Computed values

With r2SCAN, we obtain for cubic MgZr3C in Pm-3m a volume of the conventional unit cell of 97.15 Å³, a number of formula units Z of 1 and a volume per atom of 19.43 Å³.

Calculations on tetragonal WZnAl2 in I-4m2 with vdW-DF-cx yield a volume of the conventional unit cell of 117.3 Å³, a number of formula units Z of 2 and a volume per atom of 14.66 Å³.